{"formula": "aeschynite-type CaTa2O6", "xc": "DFT-r2SCAN", "r2SCAN-BTE phonon thermal conductivity at room temperature, maximised over all directions [W/(m·K)]": 9.72}
{"formula": "amorphous Ge34As21Se45", "xc": "r2SCAN+rVV10", "remark": "a learned potential made the glass", "material density [g/cm³]": 4.54}
{"formula": "orthorhombic YWN3", "sg": "Ama2", "xc": "DFT-r2SCAN", "E_above_hull [meV per atom]": 35, "energy of cohesion [eV/atom]": 6.48, "D_calc [g/cm³]": 7.07, "formation enthalpy with spin-orbit coupling [eV/atom]": -1.177}
{"formula": "CaNiAs2O7", "sg": "P-1", "xc": "r2SCAN+U", "shear modulus G [GPa]": 45, "Young's modulus [GPa]": 114}
{"formula": "TiGe2O6", "sg": "C2/c", "case": "O vacancy, site 8f at 0.13 0.52 0.44, in the growth that favours it most", "xc": "r2SCAN with HSE06 band edges", "defect formation energy ΔHD,q (q = +2, EF = EV) [eV]": -5.32, "defect formation energy ΔHD,q (q = 0, EF = EV) [eV]": 0.32, "defect formation energy ΔHD,q (q = -1, EF = EV) [eV]": 4.85, "defect formation energy ΔHD,q (q = -2, EF = EV) [eV]": 9.54}
{"formula": "RbTaF6", "sg": "Fm-3m", "case": "+1% uniaxial strain along [111]", "xc": "DFT-r2SCAN", "ε(0)": 3.4}
{"formula": "rhombohedral ordered NaIn0.5Ga0.5F3", "sg": "R3", "xc": "DFT-r2SCAN", "formation energy from the elements [eV/atom]": -2.72}
{"formula": "monoclinic LaGaSe2", "sg": "Cm", "xc": "r2SCAN+rVV10 shifted to the HSE06 gap", "refractive index along c* at a wavelength of 589 nm": 4.06, "index of refraction for b-polarized light (589 nm)": 4.44, "refractive index along the a axis at 589 nm": 4.45}